Calculated properties

crystal; space group; method; remark; result
chalcopyrite CuInTe2(001)/cubic CuI(100) heterojunction, coincidence cell 2; -; r2SCAN+rVV10; not checked against measurements; "valence band offset (CuInTe2 relative to CuI) -0.15 eV; conduction band offset (CuInTe2 relative to CuI) -1.39 eV"
SrRhAl4Si2; P4/mmm; PBEsol; -; V/N 18.1 Å³ per atom